Computed values

* Ti5Fe4Pt in P4/mmm: r2SCAN wavelength of the dip in reflectivity 500 nm, reflectance at the dip minimum 46 %
* Sr2MgPt4Sn3 in P-4m2: r2SCAN wavelength of the dip in reflectivity 610 nm, reflectance at the dip minimum 53 %
* Ti6C3ON2 in C2/m: r2SCAN wavelength of the dip in reflectivity 540 nm, reflectance at the dip minimum 28 %
* TiPt2Au in Pmmn: r2SCAN wavelength of the dip in reflectivity 520 nm, reflectance at the dip minimum 53 %